[r2SCAN] Cs₂LaAgI₆ (P-3m1): cell volume V (Z = 1) = 460.4 Å³